Simulation summary

SevenNet-0 (machine-learned potential) run on GdAgSi (P-62m) finished: unit cell volume = 186.2 Å³, number of atoms in the cell = 9, volume per atom = 20.69 Å³
MACE-MPA-0 (machine-learned potential) run on KBiO2 (R-3m) finished: unit cell volume (hexagonal axes, 12 atoms) = 218.6 Å³